Simulation summary

triclinic Ba₇Cu₈PdSi₁₆O₄₈ (P1); HSE06 hybrid DFT; volume of the conventional unit cell 1109 Å³; number of atoms in the cell 80
monoclinic CaY₂Se₄ (P2/m); r2SCAN+rVV10; volume of the conventional unit cell 195.8 Å³; number of formula units Z 1
rhombohedral Pd₂CuIn₄ (R3̄m); SevenNet-l3i5 (machine-learned potential); volume of the conventional unit cell (hexagonal axes) 449.1 Å³; number of atoms in the cell 21; volume per atom 21.39 Å³
Ba2SrTi2O7 (P4/nmm); r2SCAN meta-GGA; volume of the conventional unit cell 331.0 Å³; number of atoms in the cell 24; volume per atom 13.79 Å³
Cs2Sn2Br2Cl3I (Amm2); r2SCAN meta-GGA; volume of the conventional unit cell 777.6 Å³; number of formula units Z 2; volume per atom 38.88 Å³
tetragonal CdTiO₂Te (P4/mmm); MACE-MPA-0 (machine-learned potential); volume of the conventional unit cell (5 atoms) 90.20 Å³
Mg3TiCO3 (P4/mmm); HSE06 hybrid DFT; volume of the conventional unit cell (Z = 1) 76.64 Å³
K2Mg(SeO3)2 (R-3m); r2SCAN meta-GGA; volume of the conventional unit cell (hexagonal axes) 490.1 Å³; number of formula units Z 3
orthorhombic BaMnSe₂ (Pnma); r2SCAN+rVV10; volume of the conventional unit cell (16 atoms) 457.0 Å³
rhombohedral La₆AsO₁₂ (R3̄); r2SCAN meta-GGA; volume of the conventional unit cell (hexagonal axes) 900.0 Å³; number of formula units Z 3; volume per atom 15.79 Å³
triclinic Ba₇Ca₈Ni(O₂)₁₆ (P1); r2SCAN meta-GGA; volume of the conventional unit cell (48 atoms) 711.4 Å³
trigonal Hg₂SSe (P3m1); SevenNet-l3i5 (machine-learned potential); volume of the conventional unit cell (4 atoms) 115.9 Å³; volume per atom 28.98 Å³